[r²SCAN+rVV10] C15H8Cl2Fe2O7 (space group P-1), 57Fe Mössbauer spectrum: mean isomer shift δ (vs. α-Fe) = -0.18 mm/s